DFT results

Q: What does HLE17 give for TiOs2Ge in Fm-3m?
A: The electronic DOS in a window of about ±0.2 eV centered on the Fermi energy is 0.034 states/eV per atom.

Q: What does DFT (PBEsol) give for MnPt4Pd3 in I4/mmm?
A: The electronic DOS in a window of about ±0.2 eV centered on the Fermi energy is 1.260 states/eV per atom, the spin polarization P close to the Fermi level is 15.14 %, the maximum atom-resolved spin moment is 3.640 μB, the spin-orbit-induced magnetic anisotropy energy (positive for an easy axis) is 0.265 meV per atom, the K_u is 2.917 MJ/m³ and the atomic orbital magnetic moment (most magnetic element) is 0.047 μB.

Task: estimate the DFT (r2SCAN) result for BaSrCd4In2Ga2 in Amm2.
Answer: electronic DOS in a window of about ±0.2 eV centered on the Fermi energy 0.383 states/eV per atom

Q: What does DFT (r2SCAN) give for YGe3 in Cmcm (+2% [010] uniaxial strain)?
A: The electronic DOS in a window of about ±0.2 eV centered on the Fermi energy is 0.280 states/eV per atom, the E_strain is 3.243 meV per atom and the longitudinal stress in uniaxial tension (+) or compression (−) is 2.469 GPa.

Q: What does DFT (PBEsol) give for NpOSe in P4/nmm (remark: doubtful)?
A: The electronic DOS in a window of about ±0.2 eV centered on the Fermi energy is 2.015 states/eV per atom and the spin polarization P close to the Fermi level is 99.71 %.

Task: estimate the rev-vdW-DF2 result for MoSi2 in P4/mmm (on the lattice of MoAl2).
Answer: electronic DOS in a window of about ±0.2 eV centered on the Fermi energy 0.628 states/eV per atom

Task: estimate the DFT (PBEsol) result for LaNi4Si in Cmmm.
Answer: electronic DOS in a window of about ±0.2 eV centered on the Fermi energy 0.614 states/eV per atom

Task: estimate the OFR2 result for Pt3CuAl3 in R3m.
Answer: electronic DOS in a window of about ±0.2 eV centered on the Fermi energy 0.443 states/eV per atom

Task: estimate the DFT (r2SCAN) result for barium antimonate in P4/mmm (biaxial ε_∥ = +2%, (001) plane).
Answer: electronic DOS in a window of about ±0.2 eV centered on the Fermi energy 0.221 states/eV per atom, E_strain 11.57 meV per atom and mean biaxial stress (tension positive) 6.333 GPa

Task: estimate the hybrid DFT (HSE06) result for Sc2HfRh2 in P-3m1.
Answer: electronic DOS in a window of about ±0.2 eV centered on the Fermi energy 0.503 states/eV per atom, Hill-averaged shear modulus G_H 43.82 GPa, isotropic Young's modulus in the Voigt–Reuss–Hill (VRH) scheme 117.3 GPa, c11 186.8 GPa, c12 97.19 GPa and c13 98.86 GPa

Task: estimate the DFT-LDA result for SnSeTe in P-3m1 (remark: doubtful).
Answer: electronic DOS in a window of about ±0.2 eV centered on the Fermi energy 0.601 states/eV per atom

Task: estimate the DFT-LDA result for HfNb2 in P-6m2.
Answer: electronic DOS in a window of about ±0.2 eV centered on the Fermi energy 1.251 states/eV per atom and average Fermi velocity 3.192 10⁵ m/s